First-principles data

Formula; Space group; Case; Method; Remark; Result; observed
Na8Li9Fe4O16; P1; -; r2SCAN+U; -; "shear elastic modulus 36 GPa; Young modulus 89 GPa"; -
BaMgF4(010) on Sr2Nb2O7(010); -; -; r2SCAN+rVV10; -; "work of interfacial separation 1.06 J/m²; shortest film–substrate distance 2.49 Å; dipole-induced potential shift at the interface -0.127 eV"; -
MoNbPt6; P-6m2; -; WC; -; average DOS within approximately ±0.4 eV of the Fermi level 0.685 states/eV per atom; -
S3SbTl3; R3m; -; r2SCAN+rVV10 with HSE06 band edges; -; n-type Fermi-level limit below the conduction band edge 0.29 eV; -
huntite-type B4Cr3GdO12; -; -; r2SCAN+U; -; "root mean square atomic displacement (O, ∥ c, 298 K) 0.090 Å; rms thermal displacement of O atoms normal to the c axis at 298 K 0.076 Å"; -
Mg2Pd5Th; I4/mmm; -; r²SCAN; -; bulk elastic modulus 124 GPa; -
Cr2In2S6Ti; C2/m; -; r²SCAN; -; average on-site plus induced spin moment μ_s per Cr 3 μB; -
AlBHfTi2; P4/mmm; on the lattice of HfTi2InB; PBEsol+DMFT; -; "long-time d-shell moment in the paramagnet (maximum over sites) 0.140 μB; max. instantaneous d moment 1.596 μB; mass enhancement factor 1.163"; -
MoV2; C2/m; -; r²SCAN; -; mean atomic volume 14.0 Å^3/atom; -
beta-Ag3O4V; -; -; r2SCAN+rVV10; -; net spin moment 0.00 Bohr magnetons per atom; -
C20H16Br4FeS8Se8; P-1; +1% uniaxial strain along [010], other dimensions held; rVV10; -; net spin moment 0.08 Bohr magnetons per atom; -
amorphous ZrSiO4; -; C on O's site, mean over sites; HSE06; "this method missed its lab check; a learned potential made the glass; only 1 of 6 sites gave a value"; "vertical transition level (0 → -1) relative to the valence band maximum 5.17 eV; vertical CTL (0 → -1) depth from the CBM 0.51 eV"; -
HfRhSi2; Pnma; -; r²SCAN; -; formation energy from the elements -0.80 eV/atom; -
CaFeAgP; P4/nmm; -; r²SCAN; -; largest on-site spin moment (sphere-integrated) 2.40 μB; -
Al2Mn3Ti6Tl; Cmmm; -; PBEsol; -; minimum optical phonon frequency ω_min at the Γ point (imaginary modes negative) 96.80 cm⁻¹; -
GeHfO8Ti2; Cmmm; on the lattice of HfSn2GeO8; HSE06; -; calculated minimum direct band gap 3.260 eV; -
Rb2BeSiO4; F-43m; -; G₀W₀@r2SCAN; -; "minimum over k of E_c(k) − E_v(k) in r2SCAN-based G0W0 7.92 eV; E_g,dir − E_g (G0W0 on r2SCAN) 0.01 eV"; -
Nb2Pt3; Immm; -; r²SCAN; -; bulk elastic modulus 252 GPa; -
AgMnO4; P2_1/c; -; r²SCAN; -; "m*_DOS (electrons) 3.5 m_e; effective density of states for electrons at T = 300 K 1.6e+20 cm⁻³; ΔE to next CB 0.00 eV; m_h* 1.8 m_e; m_h* (DOS) 3.6 m_e; valence band effective density of states N_v at 300 K 1.7e+20 cm⁻³"; -
AsCdPSi; I2_12_12_1; -; r²SCAN; -; electronic dielectric permittivity ε_el (r2SCAN meta-GGA) 10.37; -
Y/Si(111) metal-semiconductor junction; -; -; r2SCAN with HSE06 band edges; -; "n-type SBH 0.09 eV; p-type SBH 1.03 eV"; Y on Si: Schottky barrier for electrons 0.4 eV (n-type), Schottky barrier for holes 0.7 eV (p-type)
As3Mg5N2Sr2; I4/mmm; -; r²SCAN; -; formation energy from the elements -0.98 eV/atom; -
AlPd2Pt8; Immm; -; r²SCAN; -; formation energy from the elements -0.21 eV/atom; -
LaNb6Sn6; Immm; -; r²SCAN; -; mean interband ε″ (800–2500 nm) 42; -
AgC2V5; Immm; -; BEEF-vdW; -; formation energy from the elements -0.19 eV/atom; -
amorphous Ti54Ni46; -; -; r²SCAN; "a learned potential made the glass; some cells are partly ordered; not converged"; Seebeck coefficient S at 300 K 1.9 uV/K; -
ScZn11; I4_1/amd; -; r²SCAN; metallic, and in good metals electrons carry most of the heat; "B/G ratio 2.27; speed of sound (longitudinal) 4.66 km/s; transverse sound velocity 2.46 km/s; Debye-averaged speed of sound 2.75 km/s; Θ_D 332 K; minimum lattice thermal conductivity 0.88 W/mK"; -
AlGa3O6; R-3; electron transport; HSE06 + SOC; -; "S (600 K, doping 1e+18 cm⁻³) -428 uV/K; S (600 K, doping 1e+19 cm⁻³) -235 uV/K; S (600 K, doping 1e+20 cm⁻³) -82 uV/K"; -
KSrScSi2O7; P21/c; -; r2SCAN shifted to the HSE06 gap; -; "index of refraction at 589 nm almost perpendicular to the ab-plane 1.70; n (E ∥ b, λ = 589 nm) 1.72; n(589 nm) at 5° from the a axis 1.74"; -
Mn7N2Pt; P4/mmm; -; r²SCAN; -; calculated bandgap 0.00 eV; -
Li4O5U; I4/m; Zn atom occupying a Li lattice site; r2SCAN with HSE06 band edges; further charges may be stable; "0–0 transition energy for hole capture starting from charge state 0 2.82 eV; relaxation energy for hole capture in charge state 0 0.56 eV; mean phonon energy of the q → q + 1 hole-capture transition with q = 0 86 meV; lower-bound estimate of the Huang–Rhys parameter S for hole trapping in charge state 0 6.5; classical barrier for nonradiative hole capture in charge state 0 2.30 eV; emission maximum assuming radiative hole capture by a center of charge 0 2.27 eV"; -
Ni3Ru3Ta2; Pmmm; -; r²SCAN; -; formation energy from the elements -0.30 eV/atom; -